First-principles data

hybrid DFT (HSE06) run on Li3Lu3W2O12 (Ia-3d) finished: cell volume = 1760 Å³, number of formula units Z = 8